Calculated properties

Mn6ZnGeC2 (P4/mmm); GGA-PBEsol; unit cell volume 106.9 Å³; number of atoms in the cell 10; volume per atom 10.69 Å³
DyAgCu3Au (Cm); GGA-PBEsol; unit cell volume 188.0 Å³; number of formula units Z 2; volume per atom 15.67 Å³